DFT results

Formula & Space group & Method & Result \\
\hline
K4Tl8La4SeS11 & Pm & r2SCAN+rVV10 & volume 31 Å³/atom \\
Y$_{2}$NiAlO$_{6}$ & No. 14 & r2SCAN+U shifted to the HSE06 gap & refractive index at long wavelengths 2.18; electronic permittivity 4.77; refractive index at 589 nm 2.35; birefringence at long wavelengths 0.171; birefringence at 589 nm 0.231; onset of direct absorption at 1 per μm 2.45 eV \\
BaSn2Sb2 & I4/mmm & r2SCAN+rVV10 & electrons per atom (filled shells, Sb 5s) 1.7; band centre from the Fermi level (filled shells, Sb 5s) -9.17 eV; electrons per atom (filled shells, Sb 5p) 3.7; band centre from the Fermi level (filled shells, Sb 5p) -2.55 eV \\
CoPd$_{4}$In$_{3}$ & No. 10 & DFT (PBEsol) & computed band gap 0.0 eV \\